Simulation summary

Crystal & Symmetry & System & Theory & Remark & Result \\
\hline
V3FeRu4 & R-3m & - & DFT-r2SCAN & - & ΔE$_{f}$ -0.27 eV/atom \\
monoclinic C$_{4}$H$_{8}$CuN$_{2}$O$_{6}$ & P2$_{1}$/c & - & DFT-HSE06 & - & computed E$_{g}$ (direct) 4.32 eV \\
crystalline Ta3YN4 on amorphous HfO2 with 7 O/nm² between them & - & - & r²SCAN with HSE06 band edges & a learned potential made the glass; doubtful & Schottky barrier Φ$_{p}$ 3.556 eV \\
tetragonal Ni$_{4}$Pt$_{2}$In$_{2}$N(112) slab & P4/mmm & ISPIN = 1 & DFT-r2SCAN & - & vacuum work function 4.81 eV \\
tetragonal Ba$_{2}$Pt$_{4}$ZnIn$_{3}$ & P$\bar{4}$m2 & - & DFT-r2SCAN & - & absolute value of eQV_zz/h at the zinc nucleus 11.2 MHz; maximum zinc nuclear quadrupole resonance (NQR) frequency 3.36 MHz \\
Au2 Co1 La6 Pt1 & P2_1/c, monoclinic & - & DFT-r2SCAN & - & maximum ρλ over the transport axes 34.9 ×10⁻¹⁶ Ω m² \\
trigonal Cd$_{2}$SeTe & P3m1 & - & DFT-PBEsol & - & atomic volume 31.1 Å³ per atom \\
Cs2CuNbSe4 & Fddd & - & r²SCAN and r²SCAN+rVV10 & - & electronic dielectric constant 4.59; ε$_{ion}$ 2.18; RI 2.14; birefringence δ 0.383; reflectance R (hν < E$_{g}$) 0.132; electronic dipole polarizability 34.3 Å³ per formula unit \\
tetragonal CaRuRhSi$_{2}$ & I$\bar{4}$m2 & - & DFT-r2SCAN & - & R(450 nm) 43 %; R(550 nm) 49 %; R(633 nm) 52 %; R(650 nm) 52 % \\
monoclinic CuScSnS$_{3}$ & P2$_{1}$/m & - & DFT-r2SCAN & - & ΔE$_{f}$ -1.10 eV/atom \\
Na2Pb3Br8 & C2/m & - & r²SCAN+rVV10 & - & computed band gap 3.36 eV \\
trigonal Zr$_{3}$NbAl$_{2}$C$_{2}$ & P$\bar{3}$m1 & ordered P$\bar{3}$m1 structure with 17% unlike-atom pairs & MACE-MPA-0 (machine-learned potential) & - & VRH shear modulus G 81.83 GPa; Young's modulus E in the Hill approximation 204.7 GPa; maximum zone-centre phonon frequency ω$_{max}$ of the modelled cell 495.2 1/cm; energy relative to the ordered P3m1 structure 0.051 meV atom⁻¹; polycrystalline Poisson's ratio ν (Hill average) 0.251; longitudinal wave velocity of the polycrystalline aggregate 6.653 km/s \\
tetragonal Ti$_{5}$ZnBi$_{2}$ & I4/mcm & - & DFT-r2SCAN & - & EFG V$_{zz}$ (Zn) 2.77 ×10²¹ V/m²; quadrupole asymmetry parameter for zinc 0.00; absolute value of eQV_zz/h at the zinc nucleus 8.16 MHz; maximum zinc nuclear quadrupole resonance (NQR) frequency 2.45 MHz; EFG V$_{zz}$ (Bi) 28.5 ×10²¹ V/m²; quadrupole asymmetry parameter for bismuth 0.85 \\
monoclinic TiF$_{4}$ & C2/c & absolute temperature 300 K & r²SCAN+rVV10 & - & lattice contribution to the thermal conductivity along a within one grain of size 100 nm 1.3 W m-1 K-1; phonon thermal conductivity in the b direction inside one 100 nm grain 1.0 W m-1 K-1; lattice thermal conductivity along the c axis within a single 100 nm grain 2.3 W m-1 K-1 \\
LiVO(PO4)·2H2O & Cmce & - & r²SCAN+U & - & magnetic moment 0.07 μB per atom \\
RbScS2 & P63/mmc & - & DFT-r2SCAN & - & ΔE$_{f}$ -2.01 eV/atom \\